{"compound": "rock-salt lead telluride", "experimental value": "shear modulus = 22 GPa (cubic, polycrystal, 293 K), Young's modulus = 56 GPa (cubic, polycrystal, 293 K), C11 = 107.2 GPa (single crystal, 298 K, adiabatic), C12 = 7.64 GPa (altaite, 298 K), C44 = 13.43 GPa (altaite, 298 K)", "method": "LDA", "Hill-averaged shear modulus GH [GPa]": 29.17, "Young's modulus E in the Hill approximation [GPa]": 73.24, "second-order elastic constant C11 [GPa]": 138.8, "second-order elastic constant C12 [GPa]": 5.45, "second-order elastic constant C44 [GPa]": 15.50, "largest normal-mode wavenumber at the simulation cell's Brillouin-zone center [cm^-1]": 88.71}
{"compound": "fluorite-type chromium dihydride", "method": "PBE", "remark": "not the ground state", "mean atomic volume [Å³/atom]": 5.8}
{"compound": "Cu2CdGeS4", "space_group": "Cmc21", "experimental value": "Cu2CdGeS4 (orthorhombic, Pmn21): density = 4.6067 g/cm³ (from X-ray cell)", "method": "r2SCAN", "density ρ [g/cm^3]": 4.61, "formation energy with respect to competing phases [meV atom⁻¹]": 18, "atomisation energy per atom [eV per atom]": 3.57}
{"compound": "20 µm thick, 1.8×10¹⁶ cm⁻³ doped wurtzite AlGaN2 drift region", "method": "PBEsol", "formation energy relative to the binaries [meV atom⁻¹]": 7.9}
{"compound": "AlCuTi2", "space_group": "No. 123", "method": "r2SCAN", "compression modulus [GPa]": 130}
{"compound": "Ca3In", "space_group": "No. 225", "method": "the RPA on formation and cohesion (on PBEsol's orbitals)", "E_coh (RPA) [eV per atom]": 1.91}
{"compound": "La2O6SnZn", "space_group": "No. 14", "system": "carriers: holes", "method": "HSE06", "HSE06 hole effective mass along the lightest direction [m_0]": 0.75, "largest principal hole effective mass (HSE06) [m_0]": 4.04, "density of states effective mass of holes calculated with the HSE06 hybrid functional [m_0]": 2.01, "assured hole density-of-states effective mass (HSE06) [m_0]": 1.79, "valence band complexity factor Nv*K* from HSE06": 2, "assured HSE06 complexity factor for holes": 1.8}
{"compound": "Ag3Co2F7", "space_group": "No. 12", "method": "r2SCAN+U", "largest site-resolved magnetic moment [Bohr magnetons]": 2.63, "saturation magnetisation μ_0M_s [T]": 0.00, "FM stabilisation energy against the most favourable competing order [meV per magnetic atom]": -6}
{"compound": "Ge2KP3Si", "space_group": "No. 26", "method": "r2SCAN+rVV10", "mean atomic volume [Å³/atom]": 24.5}
{"compound": "Al2Ga6Sr", "space_group": "No. 123", "method": "r2SCAN+rVV10", "total magnetic moment per atom [μB per atom]": 0.00}
{"compound": "Be4MnV", "space_group": "No. 216", "method": "PBE", "density ρ [g/cm^3]": 4.35, "formation energy with respect to competing phases [meV atom⁻¹]": -78, "atomisation energy per atom [eV per atom]": 4.35, "electronic density of states at the Fermi level N(EF) [per eV per atom]": 0.11}
{"compound": "AgF3Na4", "space_group": "No. 194", "method": "r2SCAN", "formation energy per atom [eV per atom]": -2.16}
{"compound": "L21 AlNbRu2", "method": "r2SCAN", "density ρ [g/cm^3]": 9.18, "formation energy with respect to competing phases [meV atom⁻¹]": -185, "atomisation energy per atom [eV per atom]": 6.40, "electronic density of states at the Fermi level N(EF) [per eV per atom]": 0.04}
{"compound": "Cl4K2Mo", "space_group": "No. 123", "method": "r2SCAN", "density ρ [g/cm^3]": 2.56, "formation energy with respect to competing phases [meV atom⁻¹]": 41, "atomisation energy per atom [eV per atom]": 3.54}
{"compound": "Chevrel phase InMo6Se8", "space_group": "No. 148", "method": "r2SCAN", "solar-weighted absorptance of a planar surface [%]": 61, "luminous transmittance in daylight (200 nm film) [%]": 0.0, "second-highest principal plasma energy divided by the highest": 0.90, "reflectance at 555 nm [%]": 42, "plasmonic figure of merit −ε′/ε″ at 555 nm": 0.00, "polarization-dependent reflectance difference (555 nm) [points]": 4}
{"compound": "CdMg2S3", "space_group": "I-4m2", "method": "PET-OMAD-S (machine-learned potential)", "mean atomic volume [Å³/atom]": 23.2}
{"compound": "ordered Si0.5Ge0.5", "space_group": "No. 6", "system": "uniaxial strain ∥ [010]: +1.6%", "method": "GW (G0W0@PBE)", "calculated minimum direct band gap [eV]": 0.600}
{"compound": "H3AsO3", "space_group": "R-3", "method": "G0W0@r2SCAN", "offset of the lowest direct bandgap above the fundamental bandgap in one-shot GW before excitonic corrections [eV]": 0.11}
{"compound": "fluorite-type SrCl2", "space_group": "Fm-3m", "system": "+2% biaxial strain in the (001) plane", "method": "LDA", "total energy per atom referenced to zero strain [meV atom⁻¹]": 5.806, "mean in-plane stress (negative in compression) [GPa]": 1.711}
{"compound": "V6GaSi", "space_group": "Pm-3", "method": "PBE", "formation energy per atom [eV per atom]": -0.32}
{"compound": "Li3CdZn2Sb3", "space_group": "Imm2", "method": "HSE06", "calculated smallest direct gap [eV]": 1.31}
{"compound": "HgZnAs", "space_group": "F-43m", "method": "PBEsol", "lowest q = 0 optical phonon frequency ν_opt (minus sign if imaginary) [cm^-1]": 71.06}
{"compound": "Cd2SSe", "space_group": "R3m", "method": "optB86b-vdW+U", "calculated band gap Eg [eV]": 0.56}
{"compound": "BrFeO3Pb2", "space_group": "No. 129", "method": "r2SCAN+U+rVV10", "formation energy per atom [eV per atom]": -1.34}